First-principles data

Formula  Space group  Theory  Result
NiK4P2S8  P-1  r²SCAN+rVV10  nearest-neighbour P–S distance 2.01 Å; nearest-neighbour Ni–S distance 2.21 Å; nearest-neighbour K–S distance 3.09 Å
Zr6Ir7Al16  Fm-3m  r2SCAN  frequency-pressure slope of the highest phonon mode 3.9 cm-1/GPa; mode Grüneisen parameter γ(ω_max) 1.64; lowest Grüneisen parameter among modes from 50 cm-1 upward 1.18; bulk modulus of elasticity 169 GPa